DFT results

Mg₂Al₂Te₄Se [P3̄m1, no. 164], +1% uniaxial strain along [1-100]
functional: HSE06+D3
shortest distance from Se to its first shell of neighbours: 2.825 Å
longest distance from Se to its first shell of neighbours: 2.855 Å

Ge₇Se₆Te [C2/m, no. 12]
functional: r2SCAN
shortest distance from Se to its first shell of neighbours: 2.734 Å
longest distance from Se to its first shell of neighbours: 2.937 Å

RuSe2 [C2/m]
functional: r2SCAN+D3(BJ)
shortest distance from Se to its first shell of neighbours: 2.359 Å
longest distance from Se to its first shell of neighbours: 2.566 Å